{"compound": "KLaMg₇As₆", "space_group": "R3", "method": "HSE", "calculated bandgap [eV]": 1.88}
{"compound": "B3 beryllium selenide", "system": "at 20 GPa", "method": "GW (G0W0 from PBE)", "calculated bandgap [eV]": 3.29, "experiment": "BeSe (F-43m) at ambient pressure: band gap 4.0 eV"}